Calculated properties

formula	symmetry	system	functional	result
NaBi3O4Br2	Amm2	-	r2SCAN shifted to the HSE06 gap	refractive index along the a axis at 589 nm 2.34; refractive index for 589 nm light polarised parallel to the b-axis 2.34; n_c(589 nm) 2.20
cubic Ni4AuS8	F-43m	197Au Mössbauer spectrum	r²SCAN	quadrupole splitting (QS) at the Au site 0.00 mm/s